Calculated properties

SrTa2V2O11 [#8], electrons as charge carriers
functional: HSE06+SOC
Seebeck coefficient at 900 K (doping 1e+18 per cm³): -695 μV/K
Seebeck coefficient at 900 K (doping 1e+19 per cm³): -497 μV/K
Seebeck coefficient at 900 K (doping 1e+20 per cm³): -304 μV/K
Seebeck coefficient at 900 K (doping 1e+21 per cm³): -146 μV/K

Ca5ZnPb3 [#193]
functional: r2SCAN
plasma frequency: 2.63 eV
rms Fermi velocity: 3.20 ×10⁵ m/s
resistivity times mean free path: 25.0 ×10⁻¹⁶ Ω m²
lowest plasma frequency: 1.87 eV
highest plasma frequency: 3.71 eV
resistivity times mean free path along best axis: 13.4 ×10⁻¹⁶ Ω m²

KCuNiF6 [Ima2]
functional: r²SCAN+U
formation energy: -2.24 eV per atom

Ti5NbC3 [#157]
functional: HSE06
lowest optical phonon at the zone centre (negative if imaginary): 186.9 cm⁻¹

BaNdFe2O5 [#123]
functional: r²SCAN+U
elastic constant (C11): 266 GPa
elastic constant (C12): 153 GPa
elastic constant (C13): 74.1 GPa
elastic constant (C33): 203 GPa
elastic constant (C44): 68.7 GPa
elastic constant (C66): 123 GPa

2H-molybdenum disulfide, pair made of a rhenium-for-molybdenum substitution and a carbon-for-sulfur substitution (Re_Mo–C_S)
functional: HSE06
transition level above valence band (+1/0): 0.11 eV
transition level below conduction band (+1/0): 1.32 eV
transition level above valence band (0/-1): 0.91 eV
transition level below conduction band (0/-1): 0.53 eV

YSc4Mg5 [P4/mmm]
functional: r2SCAN
states at the Fermi level: 0.90 per eV per atom

Sr2CrSbO6 [#14]
functional: r²SCAN+U
quadrupole coupling size (Cr): 0.772 MHz
highest NQR line (Cr): 0.388 MHz
field gradient Vzz (Sb): 0.71 ×10²¹ V/m²
field gradient's asymmetry (Sb): 0.42
quadrupole coupling size (Sb): 9.27 MHz
highest NQR line (Sb): 2.69 MHz

ordered Cd0.25Zn0.75Se [#215], aluminum-for-zinc substitution (Al_Zn)
functional: r²SCAN with HSE06 band edges
transition level above valence band (+1/0): 2.08 eV
transition level below conduction band (+1/0): 0.02 eV

BaNiIn [#12]
functional: r2SCAN
quadrupole coupling size (Ni): 10.9 MHz
highest NQR line (Ni): 5.45 MHz
field gradient Vzz (In): 12.2 ×10²¹ V/m²
field gradient's asymmetry (In): 0.01
quadrupole coupling size (In): 227 MHz
highest NQR line (In): 37.8 MHz

KNaAgSb [#11]
functional: r²SCAN+rVV10
electrons per atom (filled shells, Sb 5p): 4.5
band centre from the valence band top (filled shells, Sb 5p): -1.07 eV

V2Fe3Si [#194]
functional: r2SCAN
states at the Fermi level per eV per atom of its element (V 3d): 1.50
states at the Fermi level per eV per atom of its element (Fe 3d): 0.74
states at the Fermi level per eV per atom of its element (Si 3p): 0.15

HfZn2Ga [#123]
functional: r2SCAN
states at Fermi level with spin-orbit coupling: 0.26 per eV per atom

Sb2S3 [P21/m], sheet, 3 layers
functional: SevenNet-l3i5+D3(BJ) (machine-learned potential)
cleavage energy: 0.49 J/m²

KSnSb [#156], temperature: 600, bands: hse06, carriers: electrons, doping: 19
functional: strained cells' stresses (r²SCAN)
longitudinal modulus, as AMSET was given it: 42 GPa

Ti3Co4In [#166]
functional: r²SCAN+SOC
spin magnetisation: 0.32 T

Y2Pt3In5 [#36]
functional: r2SCAN
formation energy: -0.86 eV per atom

Na2BaBi3ReO13 [#147]
functional: vdW-DF-cx
formation energy: -1.50 eV per atom

Sc2HfCuAu2Zn3 [Amm2]
functional: r2SCAN
resistivity times mean free path along worst axis: 38.6 ×10⁻¹⁶ Ω m²

Y2Sc4C3Bi3 [#15]
functional: r2SCAN
states at the Fermi level per eV per atom of its element (Y 4d): 0.53
states at the Fermi level per eV per atom of its element (Sc 3d): 0.43
states at the Fermi level per eV per atom of its element (C 2p): 0.018
states at the Fermi level per eV per atom of its element (Bi 6s): 0.015
states at the Fermi level per eV per atom of its element (Bi 6p): 0.23

ordered Mg0.4Hg0.6S0.4Te0.6 [#160]
functional: MACE-MPA-0 (machine-learned potential)
shear modulus (Hill average): 13.35 GPa
Young's modulus (Hill average): 35.83 GPa
elastic constant C11: 60.63 GPa
elastic constant C12: 29.19 GPa
elastic constant C13: 23.79 GPa
elastic constant C33: 65.72 GPa

Ir (111)/Si2CN4 (100) junction
functional: r²SCAN+rVV10
shortest distance across: 2.03 Å
interface dipole: 0.12 eV

NbMnCo [Imma]
functional: r2SCAN
states at the Fermi level: 0.99 per eV per atom

tungsten dinitride (WN2) [#187], +1.2% biaxial strain in the (10-10) plane
functional: HSE06
calculated smallest direct gap: 1.867 eV

Rb4CaCl6 [#167]
functional: r²SCAN+rVV10
electrons per atom (filled shells, Rb 4p): 6.0
band centre from the valence band top (filled shells, Rb 4p): -8.30 eV
electrons per atom (filled shells, Cl 3p): 5.8
band centre from the valence band top (filled shells, Cl 3p): -0.67 eV

Y3AgAuIn [I4/mmm]
functional: SevenNet-0 (machine-learned potential)
bulk modulus: 67 GPa

Ru2GeSb [Pmc21]
functional: r2SCAN
calculated band gap with spin-orbit coupling: 0.00 eV

CuAu-ordered CuInS2 [P-4m2]
functional: HSE06+SOC
undoped carriers of each sign (600 K): 5e+14 per cm³
undoped carriers of each sign (900 K): 3.9e+16 per cm³

Rh (100)/Ta3N5 (110) junction
functional: r²SCAN+rVV10
shortest distance across: 1.94 Å
interface dipole: 0.46 eV

Cd2OS [Cm], (30-1) surface, ending in OS (out of CdO2S2) over 2 Cd, from the bulk band edges
functional: HSE06
surface ionization energy: 6.53 eV

NaTl3(SeO3)2 [#164]
functional: r2SCAN
distance to the next valence band: 0.00 eV

MgSc2Br6 [#12]
functional: r²SCAN+rVV10
energy above hull: 9 meV/atom
cohesive energy: 3.88 eV/atom
density: 4.12 g/cm³